- tetragonal Ba1 Cl4 Rb2 [I-42d, #122]: r2SCAN0 unit cell volume (28 atoms) 874.4 Å³
- GaCrVO6 [P42nm]: r2SCAN+U unit cell volume (Z = 2) 173.9 Å³
- orthorhombic B4 Mn1 Y1 [Pbam, #55]: r²SCAN unit cell volume 233.3 Å³, number of formula units Z 4
- tetragonal TlReO4 (thallous perrhenate) [I41/amd, #141]: r²SCAN unit cell volume (24 atoms) 501.8 Å³
- rhombohedral Li2 Si1 [R-3m, #166]: GGA-PBEsol unit cell volume (hexagonal axes, 18 atoms) 294.6 Å³
- orthorhombic F5 In1 K1 Rb1 [Pmmm, #47]: r²SCAN unit cell volume 161.5 Å³, number of atoms in the cell 8
- MgPd6PbB [F-43m]: r²SCAN unit cell volume 549.4 Å³, number of atoms in the cell 36, volume per atom 15.26 Å³
- cubic perovskite BaMoO3 [Pm-3m]: GGA-PBEsol unit cell volume 64.46 Å³, number of formula units Z 1
- NaMnO2 [P21/c]: GGA-PBE unit cell volume (Z = 2) 87.36 Å³, volume per atom 10.92 Å³
- rhombohedral Ga1 In1 N2 [R-3m, #166]: MACE-MPA-0 (machine-learned potential) unit cell volume (hexagonal axes) 135.6 Å³, number of formula units Z 3
- ZrCo2Al [Pm-3m]: EAM (force field) unit cell volume (16 atoms) 238.0 Å³
- tetragonal Al4 Ge1 Pt1 [P4/mmm, #123]: PET-OMat-S (machine-learned potential) unit cell volume (6 atoms) 109.4 Å³
- Mg5AgIn4 [P4/mmm]: r2SCAN+SOC unit cell volume (10 atoms) 218.0 Å³
- orthorhombic Ir1 P1 Se1 [Pbca, #61]: HSE06+D3 unit cell volume (Z = 8) 384.0 Å³
- hexagonal Cu1 Pt2 [P63/mmc, #194]: r2SCAN-L unit cell volume (6 atoms) 87.49 Å³
- YRh2GaGe [I4mm]: r²SCAN unit cell volume 175.2 Å³, number of atoms in the cell 10